First-principles data

| Crystal | Symmetry | Case | Theory | Remark | Result |
|---|---|---|---|---|---|
| Al$_{3}$Bi$_{2}$Mg$_{6}$SbTe$_{6}$ | P31m, trigonal | - | HSE06 hybrid DFT | - | calculated bandgap energy 1.5 eV |
| NdSBr | P21/c | (010) surface, ending in S over Br, from the bulk band edges | HSE06 hybrid DFT | 4f levels left out | valence band maximum below the vacuum level 7.2 eV |